First-principles data

Task: estimate the GW (G0W0@r2SCAN) result for YCrO4 (yttrium chromate(V)) [I4_122].
Answer: abs(E_VBM↑ − E_VBM↓) 2.82 eV, energy separation between the spin-up and spin-down conduction band minima 0.53 eV, Z(VBM) 0.65 and Z factor at the conduction band edge 0.66